With DFT-r2SCAN, we obtain for PdGeTeO6 in No. 5 a cell volume of 210.4 Å³ and a number of atoms in the cell of 18.

Calculations on ScHf2La6 in No. 71 with DFT-PBEsol yield a cell volume of 524.1 Å³, a number of formula units Z of 2 and a volume per atom of 29.12 Å³.

With rev-vdW-DF2, we obtain for PdPt3Te8 in No. 166 a cell volume (hexagonal axes, 36 atoms) of 962.5 Å³.

Calculations on LiO in No. 136 with DFT-HSE06 yield a cell volume (8 atoms) of 77.68 Å³.

With DFT-PBEsol, we obtain for In2PdMg6 in No. 189 a cell volume (Z = 1) of 188.5 Å³ and a volume per atom of 20.95 Å³.

With rVV10, we obtain for SnGe5Pb2 in No. 35 a cell volume of 498.9 Å³, a number of formula units Z of 2 and a volume per atom of 31.18 Å³.

Calculations on AgAl in No. 12 with DFT-PBEsol yield a cell volume (Z = 10) of 340.5 Å³.

With DFT (LDA), we obtain for TaCuGe2 in P4/mmm a cell volume (4 atoms) of 58.51 Å³ and a volume per atom of 14.63 Å³.

Calculations on IrTiO3 in No. 161 with DFT-r2SCAN yield a cell volume (hexagonal axes) of 324.5 Å³ and a number of formula units Z of 6.

With DFT-r2SCAN, we obtain for SrK2F4 in No. 55 a cell volume of 264.5 Å³ and a number of atoms in the cell of 14.

Calculations on Pt5Mo in No. 189 with TM yield a cell volume (Z = 1) of 90.34 Å³ and a volume per atom of 15.06 Å³.

Calculations on Ni4IrW in No. 216 with DFT-PBEsol yield a cell volume (24 atoms) of 276.8 Å³ and a volume per atom of 11.54 Å³.

With DFT-r2SCAN, we obtain for pyrochlore Sn2Lu2O7 a cell volume of 1093 Å³ and a number of formula units Z of 8.

With DFT-HSE06, we obtain for ordered Ba0.5Ca0.5Se in No. 166 a cell volume (hexagonal axes) of 373.3 Å³ and a number of atoms in the cell of 12.

With DFT-PBE, we obtain for TiMnF6 in No. 148 a cell volume (hexagonal axes, 24 atoms) of 376.1 Å³ and a volume per atom of 15.67 Å³.

With DFT-PBEsol, we obtain for CsBrF6 in No. 166 a cell volume (hexagonal axes, 24 atoms) of 461.6 Å³ and a volume per atom of 19.23 Å³.

With BLYP, we obtain for WC-type RuB a cell volume (2 atoms) of 21.46 Å³ and a volume per atom of 10.73 Å³.

With BLYP, we obtain for H-phase AlTi2C a cell volume of 117.0 Å³ and a number of formula units Z of 2.

With DFT-r2SCAN, we obtain for K4Rb2O3 in No. 139 a cell volume (Z = 2) of 412.0 Å³.

Calculations on PtRu9 in No. 187 with BEEF-vdW yield a cell volume (Z = 1) of 141.1 Å³.

With DFT-r2SCAN, we obtain for CuCdGe2P3As in No. 1 a cell volume of 168.9 Å³ and a number of formula units Z of 1.

Calculations on Ag2Na2SeTe in No. 99 with PBEsol+D3 yield a cell volume of 134.2 Å³, a number of atoms in the cell of 6 and a volume per atom of 22.37 Å³.

With r2SCAN+rVV10, we obtain for ThReN3 in R-3c a cell volume (hexagonal axes) of 363.3 Å³ and a number of atoms in the cell of 30.

Calculations on CuNa2As in No. 63 with DFT-PBEsol yield a cell volume of 327.8 Å³, a number of atoms in the cell of 16 and a volume per atom of 20.49 Å³.